Calculated properties

Q: What does r2SCAN+U give for FeIn2AlO6 (P-6m2, no. 187)?
A: The magnetization M is 0.00 μB/atom.

Q: What does r2SCAN meta-GGA give for ZrPd3 (Pm-3m, no. 221)?
A: The magnetization M is 0.00 μB/atom.

Task: estimate the r2SCAN+rVV10 result for Li2PtS2 (Immm).
Answer: magnetization M 0.00 μB/atom

Q: What does r2SCAN meta-GGA give for CaPr2Cu4P4 (P-3m1) (remark: 4f moments left out)?
A: The magnetization M is 0.00 μB/atom.

Q: What does r2SCAN meta-GGA give for Sr3NiH2O3 (P4/mmm, no. 123)?
A: The magnetization M is 0.00 μB/atom.

Q: What does r2SCAN meta-GGA give for ScOsB2 (Pnma, no. 62)?
A: The magnetization M is 0.00 μB/atom.

Q: What does r2SCAN meta-GGA give for Zr6CdPb (P-6m2, no. 187)?
A: The magnetization M is 0.00 μB/atom.

Task: estimate the HSEsol result for Fr2TlScCl6 (P2_1/c, no. 14).
Answer: magnetization M 0.00 μB/atom

Q: What does r2SCAN+U give for Cr2VWO8 (Immm)?
A: The magnetization M is 0.58 μB/atom.

Q: What does r2SCAN meta-GGA give for ordered W0.5Mo0.5F3 (P2/c, no. 13)?
A: The magnetization M is 0.00 μB/atom.

Task: estimate the r2SCAN meta-GGA result for Cs2CdTiSe4 (Imm2, no. 44).
Answer: magnetization M 0.00 μB/atom

Task: estimate the r2SCAN meta-GGA result for Sr3Ni2O5Cl2 (I4/mmm, no. 139).
Answer: magnetization M 0.00 μB/atom